* CaY2Cu3Si3 in Amm2: r2SCAN magnetic moment per formula unit 0.00 μB
* MnAu in P4/mmm: WC net magnetic moment 0.00 μB/formula unit